Q: What does HSE03 give for cubic V2MoMn (space group F-43m)?
A: The cell volume is 205.0 Å³ and the number of atoms in the cell is 16.

Q: What does DFT-PBEsol give for C15 ZrV2 (space group Fd-3m)?
A: The cell volume (24 atoms) is 381.9 Å³.

Q: What does RPBE give for tetragonal LiYF4 (space group I4_1/a)?
A: The cell volume (24 atoms) is 310.3 Å³.

Task: estimate the DFT-PBEsol result for TlBiMo2O6 (space group Pmm2).
Answer: cell volume 128.7 Å³ and number of atoms in the cell 10

Q: What does DFT-r2SCAN give for NaSnVO4 (space group Imma)?
A: The cell volume (Z = 4) is 348.9 Å³ and the volume per atom is 12.46 Å³.

Task: estimate the DFT-r2SCAN result for CaLiLuIn (space group F-43m).
Answer: cell volume 415.7 Å³ and number of atoms in the cell 16

Task: estimate the vdW-DF2 result for beta-Ti3Au (space group Pm-3n).
Answer: cell volume 141.2 Å³ and number of formula units Z 2

Q: What does PBE+D3(BJ) give for monoclinic SnPtS3Se (space group Pm)?
A: The cell volume is 124.7 Å³ and the number of formula units Z is 1.

Q: What does r²SCAN+U give for monoclinic Cu2NiF8 (space group P2_1)?
A: The cell volume (Z = 2) is 240.0 Å³ and the volume per atom is 10.91 Å³.

Q: What does PET-MAD-S 1.6 (machine-learned potential) give for rhombohedral ordered PtS1.75Te0.25 (space group R3m)?
A: The cell volume (hexagonal axes, 36 atoms) is 777.7 Å³ and the volume per atom is 21.60 Å³.

Task: estimate the DFT-r2SCAN result for tetragonal NbPtSi (space group P4/nmm).
Answer: cell volume (6 atoms) 93.12 Å³

Q: What does DFT-r2SCAN give for hexagonal ordered Sr0.5Ca0.5Pt (space group P-6m2)?
A: The cell volume (4 atoms) is 103.4 Å³.